First-principles data

Th3Pt (Cmcm) was studied in r²SCAN, where its permittivity at 633 nm (ε1) equals -18 and its permittivity at 633 nm (ε2) equals 28.
Within r²SCAN, Sr$_2$Sc$_2$(B$_2$O$_5$)(BO$_3$)$_2$ (010) (No. 2) (outermost layer O, subsurface SrO, from the bulk band edges) is found to have a surface ionization energy of 6.5 eV.